Calculated properties

TaRh4Zn3 (space group P4/mmm)
functional: r²SCAN
bulk modulus B_0: 215 GPa

Cs2C3HO3N3·2H2O (space group Imm2)
functional: r²SCAN
bulk modulus B_0: 23 GPa

CoNi4Zn2Si8 (space group I-4m2)
functional: r²SCAN
bulk modulus B_0: 165 GPa

Cr2RhPt (space group Cmmm), at the lattice parameters of V2RhPt
functional: MACE-MPA-0 (machine-learned potential)
bulk modulus B_0: 157 GPa

La3ZnGa3Ge2 (space group P-62m)
functional: r²SCAN
bulk modulus B_0: 69 GPa

rutile ZnF2
functional: PBE+D3
bulk modulus B_0: 103 GPa
expt.: bulk modulus = 109.57 GPa (rutile, 298 K, isothermal, Hill average of single-crystal constants, ultrasonic pulse)

Co3Pd9Te8 (space group R32)
functional: r²SCAN
bulk modulus B_0: 79 GPa

NiRh4Ir4 (space group I4/mmm)
functional: r²SCAN
bulk modulus B_0: 311 GPa

TaCrRh6 (space group P4/mmm)
functional: r²SCAN
bulk modulus B_0: 258 GPa

Zn2SiO4 (space group I-42m)
functional: SevenNet-0+D3(BJ) (machine-learned potential)
bulk modulus B_0: 94 GPa

Sc5Sn (space group Cmmm)
functional: r²SCAN
bulk modulus B_0: 65 GPa

LaZnSbO (space group P4/nmm)
functional: r²SCAN
bulk modulus B_0: 66 GPa